First-principles data

## amorphous germanium-oxygen (33.3 at.% Ge and 66.7 at.% O), substitutional nickel on the germanium site (Ni(Ge)), mean over sites
HSE06 hybrid DFT results
remark: this method missed its lab check; a learned potential made the glass; often inside a band
vertical charge transition level above the VBM, charge 0 to +1: -0.21 eV
vertical CTL (0 → +1) depth from the CBM: 5.48 eV
vertical charge transition level above the VBM, charge -1 to -2: 5.72 eV
vertical CTL (-1 → -2) depth from the CBM: -0.50 eV

## amorphous Al2O3, As on Al's site, mean over sites
HSE06 hybrid DFT results
remark: this method missed its lab check; a learned potential made the glass
vertical charge transition level above the VBM, charge +2 to +1: 4.74 eV
vertical CTL (+2 → +1) depth from the CBM: 0.70 eV
vertical charge transition level above the VBM, charge +1 to +2: 0.24 eV
vertical CTL (+1 → +2) depth from the CBM: 5.22 eV
vertical charge transition level above the VBM, charge +1 to 0: 3.91 eV
vertical CTL (+1 → 0) depth from the CBM: 1.55 eV